Calculated properties

crystal & symmetry & case & method & result & measured \\
\hline
orthorhombic GaAlB2As4 & Amm2, orthorhombic & - & DFT-PBEsol & lowest zone-center optical phonon frequency (negative if imaginary) 72.81 cm^-1 & - \\
orthorhombic ZrO2 & Pbca, orthorhombic & - & r²SCAN shifted to the HSE06 gap & refractive index na at 589 nm 2.05; RI at 589 nm (along b) 2.08; nc(589 nm) 2.06 & ZrO2 (phase not stated): refractive index 2.2 (mean index), refractive index 2.05 \\
CaLaAg4 & Imm2 & - & DFT-PBEsol & bulk modulus K 65 GPa & - \\
trigonal CdI2 & P-3m1, trigonal & selenium at the iodine position (SeI) (site 2 of 5), 1 in 30 & rVV10 & calculated widest DOS gap near the Fermi level EF 1.591 eV; calculated E_gap (HOMO-LUMO) 0.065 eV & undoped CdI2 (phase not stated): band gap 3.5 eV \\
triclinic Sr2La2MgTi3O12 & P1, triclinic & - & DFT-HSE06 & calculated band gap 3.66 eV & - \\
orthorhombic Cd2SbAs & Pca21, orthorhombic & temperature: 300 & r²SCAN+rVV10 & lattice contribution to the thermal conductivity at room temperature, maximized over direction (Boltzmann equation, r2SCAN functional) 1.11 W/(m K); isotropic average of the lattice thermal conductivity tensor at room temperature without isotopic disorder (phonon Boltzmann equation, r2SCAN meta-GGA) 0.95 W/(m K); τ_4ph⁻¹/τ_tot⁻¹ for heat-carrying modes (r2SCAN-BTE, T = 300 K) 17.8 %; phonon mean free path at 50% cumulative lattice thermal conductivity at room temperature (BTE, r2SCAN) 43.0 nm; lattice thermal conductivity κa at room temperature from r2SCAN BTE calculations 0.84 W/(m K); r2SCAN lattice thermal conductivity κL in the b direction at room temperature from the phonon Boltzmann equation 0.89 W/(m K) & - \\
monoclinic Tm5S7 & C2/m, monoclinic & - & r²SCAN+rVV10 & optical transmission window width above the lowest-energy plasmon 1.52 eV; width of the spectral range with hyperbolic behavior 0.06 eV; CIE 1976 a,b chroma 12; L* 45; CIELAB a* -1; b* -12 & - \\
tetragonal SnO2(100) with a SiO2(001) [I-42d] overlayer & - & - & r²SCAN+rVV10 with HSE06 band edges & VBO (SiO2 relative to SnO2) -0.475 eV; CBO (SiO2 relative to SnO2) 4.50 eV & - \\